DFT results

* AcCuSn (P-6m2): r2SCAN meta-GGA net spin moment 0.0 μ_B/atom
* Cu4SeCl4 (I-4): r2SCAN+rVV10 ΔH_f -0.6 eV atom⁻¹
* CaPb2As2 (calcium lead arsenide) (P-3m1): r2SCAN+rVV10 net spin moment 0.0 μ_B/atom
* Zn2InAl3O8 (zinc indium aluminum oxide) (Cm), copper on the zinc site (site 2 of 2), 1 in 4: r2SCAN+D3(BJ)-ATM (remark: doubtful: it includes the strain energy of another functional's geometry) substitution energy E_sub 2.6 eV
* PdBrF (P3m1): HSE06 hybrid DFT calculated lowest direct bandgap 2.58 eV
* wurtzite indium nitride, -1.5% biaxial strain in the (0001) plane: DFT (PBEsol) calculated E_gap 0.0 eV [experiment: unstrained InN (P63mc): band gap = 0.7 eV (approximate)]
* LiF·2H2O (P41212): r2SCAN+rVV10 ΔH_f -1.6 eV atom⁻¹
* Cr3AlC (chromium aluminum carbide) (Pm-3m): r2SCAN meta-GGA volume per atom 12 Å^3/atom
* NbC on 2.2 nm HfO2 and 0.4 nm SiO2, cap plane with 1 Al, oxygen plane with 3 vacant, contact plane with 4 vacant, second plane with 2 N: PBEsol rigid separation interface separation work (W_sep) 8.52 J/m2
* LuThSb2Te2 (P4mm): r2SCAN+rVV10 volume per atom 28 Å^3/atom
* BaRh6P4 (I4/mmm): r2SCAN meta-GGA volume per atom 17 Å^3/atom
* AgZn2GaS4 (silver zinc gallium sulfide) (Pmn21): HSEsol calculated E_gap 2.8 eV
* rutile germanium dioxide, -3.6% biaxial strain in the (001) plane: PBEsol on HSE06 bands + SOC mean mobility of electrons over crystal directions at 300 K 415.7 cm² V⁻¹ s⁻¹, 300 K electron mobility averaged within the strain plane 360.7 cm² V⁻¹ s⁻¹, μ_e,⊥(300 K) along the strain-plane normal 525.6 cm² V⁻¹ s⁻¹
* KLiTe (potassium lithium telluride) (P-6m2), carriers: holes: a model fitted to full electron-phonon transport (PBEsol, on bands fitted to HSE06's, with spin-orbit coupling) highest direction-averaged hole power factor (PF), modeled by a fit to full matrix elements 2.9 μW/(cm K²)
* CaIrB (calcium iridium boride) (Cmce): r2SCAN meta-GGA width of the hyperbolic energy window 0.00 eV, chroma C* 1, L* colour parameter 74, a* -1, CIE 1976 colour parameter b* -1, lowest principal plasma energy 1.42 eV
* GaSe:Mg (N_Mg = 10^17.55 cm⁻³, T_growth = 800 °C, anion share = 1): VASP (PBEsol with hybrid band edges) (remark: in holes, at the solubility limit) log10 of the maximum achievable doping in cm⁻³ 15.51
* palladium (Fm-3m), +1.12% shear strain between [110] and [001]: DFT (PBEsol) average DOS within approximately ±0.2 eV of the Fermi level 2.116 states/eV per atom, Fermi-surface average of v_F 2.960 10⁵ m/s, Drude plasma energy ħω_p averaged over directions 7.487 eV, (ρλ)_avg over directions 4.019 10⁻¹⁶ Ω m², energy relative to the unstrained structure 0.409 meV atom⁻¹, shearing stress (τ) 0.844 GPa [experiment: unstrained Pd (Fm-3m): plasma energy = 5.5 eV]
* TaMoSeTe3, sheet: DFT (PBEsol) average DOS within approximately ±0.2 eV of the Fermi level 0.817 states/eV per atom
* L12 Mn3Ir: r2SCAN meta-GGA maximum on-site magnetic moment 3.74 μB, magnetisation μ_0M 0.78 T, magnitude of the spin polarization at the Fermi level 37 %, energy advantage of parallel spin alignment over the best alternative arrangement -399 meV per magnetic atom [experiment: ordered moment = 2.6 μB (L12 (AuCu3 type), for Mn)]
* columbite calcium metaniobate: r2SCAN+rVV10 crystallographic density D_x 4.79 g cm⁻³, E_hull (compound itself excluded from the hull) -36 meV atom⁻¹, cohesive energy of the solid 6.82 eV atom⁻¹ [experiment: density = 4.76 g/cm³ (from XRD lattice parameters)]
* hafnium pentatelluride (Cmcm): r2SCAN+rVV10 net spin moment 0.0 μ_B/atom
* TiW2N3 (P-6m2): DFT (PBEsol) volume per atom 10 Å^3/atom
* Ac2ZnO4 (actinium zinc oxide) (P4/nmm): HSE06 hybrid DFT calculated E_gap 3.0 eV
* LaTaN2 (lanthanum tantalum nitride) (P4/nmm): DFT (PBE) ΔH_f -1.1 eV atom⁻¹